Computed values

r²SCAN predicts that NbAs (Fm$\bar{3}$m) has a net moment of 0.00 μB per formula unit.
r²SCAN gives NaAu$_{2}$Tl (Cmcm) a net moment of 0.00 μB per formula unit.
r2SCAN+rVV10 gives GaThN (Cmcm) a net moment of 0.00 μB per formula unit.
r²SCAN predicts that RuVO$_{4}$ (I4$_{1}$md) has a net moment of 1.00 μB per formula unit.
r2SCAN+rVV10 predicts that Ca5Sb3 (P63/mcm) has a net moment of 0.94 μB per formula unit.
r2SCAN+rVV10 predicts that Cu$_{3}$WSe$_{5}$ (P$\bar{1}$) has a net moment of 0.00 μB per formula unit.
rSCAN gives lacunar spinel Mo$_{4}$AlS$_{8}$ (F$\bar{4}$3m) a net moment of 0.95 μB per formula unit.
r²SCAN gives ZrPt (P4/nmm) (remark: the magnetic order is undecided) a net moment of 0.51 μB per formula unit.